Computed values

Calculations on Ag₂CdTe₅Y₂ [R3m] with GGA-PBE yield a volume of the unit cell (hexagonal axes) of 989.7 Å³ and a number of formula units Z of 3. With HSE06+D3(BJ), we obtain for NbSn2Te3SSe2 [Cm] a volume of the unit cell (Z = 2) of 479.1 Å³ and a volume per atom of 26.62 Å³. Calculations on AlAs₄GaInSc [Pm] with r²SCAN yield a volume of the unit cell of 204.7 Å³ and a number of formula units Z of 1. With GGA-PBEsol, we obtain for CdHg₄STe₆Zn₂ [Cm] a volume of the unit cell (28 atoms) of 863.8 Å³ and a volume per atom of 30.85 Å³. With vdW-DF-cx, we obtain for NaAg3ZrSe2S2 [Cmm2] a volume of the unit cell (18 atoms) of 470.8 Å³. Calculations on NiTi₇ [Im3̄m] with HSE yield a volume of the unit cell (16 atoms) of 256.5 Å³ and a volume per atom of 16.03 Å³. With r²SCAN, we obtain for CuZn₂Zr [F4̄3m] a volume of the unit cell of 243.2 Å³ and a number of atoms in the cell of 16. Calculations on HgSb₄Sn₂Zn [Aem2] with MACE-MPA-0 (machine-learned potential) yield a volume of the unit cell (32 atoms) of 1093 Å³. With PET-OMAD-S (machine-learned potential), we obtain for Mg2ZnO3 [P-3m1] a volume of the unit cell (12 atoms) of 134.0 Å³. With SevenNet-0 (machine-learned potential), we obtain for Ba₂CaO₁₂SrZr₄ [I4/mmm] a volume of the unit cell (40 atoms) of 600.1 Å³ and a volume per atom of 15.00 Å³. With GGA-PBE, we obtain for In₉La₂Mg [P3̄m1] a volume of the unit cell (12 atoms) of 324.3 Å³. Calculations on AlCuW [Imma] with r²SCAN yield a volume of the unit cell (12 atoms) of 160.0 Å³.